{"formula": "ScPt2Ge", "sg": "Cmcm", "xc": "PBEsol", "formation energy [eV atom⁻¹]": -1.01}
{"formula": "tetragonal ZnAuZr", "sg": "I4mm, No. 107", "xc": "PBEsol", "remark": "without LO-TO splitting", "maximum zone-center phonon frequency (no LO-TO splitting) [cm^-1]": 195}